First-principles data

| Compound | Symmetry | Functional | Result |
|---|---|---|---|
| La2BiAlO6 | Fm-3m | DFT-r2SCAN | unit-cell volume 548.6 Å³; number of formula units Z 4 |
| In8P3As4Sb | Pm | DFT-PBEsol | unit-cell volume 446.1 Å³; number of formula units Z 1; volume per atom 27.88 Å³ |
| ScHfAg2 | P4/mmm | rev-vdW-DF2 | unit-cell volume (4 atoms) 78.81 Å³; volume per atom 19.70 Å³ |
| arsenic sulfoiodide | Pnma | PET-OMat-S+D3(BJ) (machine-learned potential) | unit-cell volume 319.9 Å³; number of atoms in the cell 12; volume per atom 26.66 Å³ |
| cubic dicalcium germanide | - | optB86b-vdW | unit-cell volume 364.7 Å³; number of formula units Z 4 |
| Ca2Ni6Cu3Ag | Imm2 | DFT-r2SCAN | unit-cell volume 344.4 Å³; number of atoms in the cell 24 |
| MnFeIr6 | P4/mmm | DFT-PBEsol | unit-cell volume (Z = 1) 106.6 Å³ |
| WNbCSi | R3m | DFT-r2SCAN | unit-cell volume (hexagonal axes) 163.7 Å³; number of atoms in the cell 12 |
| V2W2Mo3 | C2/m | PET-MAD-S 1.6 (machine-learned potential) | unit-cell volume 212.0 Å³; number of formula units Z 2 |
| Sc2GaC | R3m | r2SCAN+SOC | unit-cell volume (hexagonal axes, 12 atoms) 205.6 Å³ |
| Sr3InO | Pm-3m | SevenNet-l3i5 (machine-learned potential) | unit-cell volume 144.3 Å³; number of atoms in the cell 5 |
| trigonal tellurium | - | DFT (LDA) | unit-cell volume 94.04 Å³; number of atoms in the cell 3 |